DFT results

Mn₅Ge₃ (No. 193) / r²SCAN / avg. Bader charge (Mn) 0.48 e / avg. Bader charge (Ge) -0.80 e
C₁₀H₉F₃N₂O (No. 4) / r²SCAN / r2SCAN band gap without spin-orbit coupling 3.05 eV